Simulation summary

Sr2Au7Bi (P-4m2); hybrid DFT (HSE06); calculated E_gap with SO coupling: 0.00 eV
K₂Zn₃Se₄ (P4̄m2); r2SCAN+rVV10; enthalpy of formation: -0.95 eV atom⁻¹